First-principles data

HSE predicts that a titanium-on-aluminum substitution in non-crystalline Hf12.5Al25O62.5 (⟨…⟩ over sites) (remark: this method missed its lab check; a learned potential made the glass) has a vertical level above valence band (charge +1 to 0) of 5.09 eV, a vertical level below conduction band (charge +1 to 0) of 0.64 eV, a vertical level above valence band (charge 0 to +1) of 2.17 eV, a vertical level below conduction band (charge 0 to +1) of 3.56 eV, a vertical level above valence band (charge -1 to 0) of 3.81 eV and a vertical level below conduction band (charge -1 to 0) of 1.92 eV.
HSE gives a tantalum-on-silicon substitution in non-crystalline Si33.33O66.67 (⟨…⟩ over sites) (remark: this method missed its lab check; a learned potential made the glass; HSE06 spreads holes too much in silica; often inside a band) a vertical level above valence band (charge 0 to -1) of 7.89 eV and a vertical level below conduction band (charge 0 to -1) of -0.40 eV.
HSE gives Pb on Al's site in amorphous Zr2Al2O7 (mean over sites) (remark: this method missed its lab check; a learned potential made the glass) a vertical level above valence band (charge -1 to 0) of 0.62 eV and a vertical level below conduction band (charge -1 to 0) of 4.65 eV.
HSE predicts that a vanadium-on-tellurium substitution in non-crystalline Te33.33O66.67 (⟨…⟩ over sites) (remark: this method missed its lab check; a learned potential made the glass; only 3 of 6 sites gave a value) has a vertical level above valence band (charge +1 to 0) of 2.73 eV and a vertical level below conduction band (charge +1 to 0) of 1.20 eV.
HSE predicts that a gold-on-yttrium substitution in non-crystalline Y40O60 (⟨…⟩ over sites) (remark: this method missed its lab check; a learned potential made the glass) has a vertical level above valence band (charge 0 to -1) of 4.44 eV, a vertical level below conduction band (charge 0 to -1) of 0.75 eV, a vertical level above valence band (charge -1 to 0) of 0.75 eV, a vertical level below conduction band (charge -1 to 0) of 4.45 eV, a vertical level above valence band (charge -1 to -2) of 3.81 eV and a vertical level below conduction band (charge -1 to -2) of 1.39 eV.
HSE predicts that interstitial Cl in amorphous Sc2O3 (mean over sites) (remark: this method missed its lab check; a learned potential made the glass; only 2 of 6 sites gave a value) has a vertical level above valence band (charge -1 to 0) of 0.13 eV and a vertical level below conduction band (charge -1 to 0) of 5.32 eV.